TiAl2 (Cmmm)
functional: DFT (PBEsol)
conventional cell volume (Z = 4): 186.8 Å³
volume per atom: 15.56 Å³

platinum monogermanide (F4̄3m)
functional: DFT (PBE)
conventional cell volume (8 atoms): 178.3 Å³
volume per atom: 22.29 Å³

WMo3O8 (Cmmm)
functional: RPBE
conventional cell volume (24 atoms): 273.9 Å³

iron oxyfluoride (Cmmm)
functional: r²SCAN+U
conventional cell volume (Z = 4): 132.4 Å³
volume per atom: 11.03 Å³

BaHg₂O₃ (Immm)
functional: DFT (r2SCAN)
conventional cell volume (12 atoms): 202.7 Å³

TiNb₂Al₂ (P4/mbm)
functional: MACE-MPA-0 (machine-learned potential)
conventional cell volume: 170.9 Å³
number of atoms in the cell: 10

titanium monosilicide (Cmmm)
functional: MACE-MPA-0 (machine-learned potential)
conventional cell volume (Z = 2): 57.73 Å³

double perovskite Ba2ScNbO6 (Fm-3m)
functional: DFT (r2SCAN)
conventional cell volume: 559.2 Å³
number of atoms in the cell: 40
volume per atom: 13.98 Å³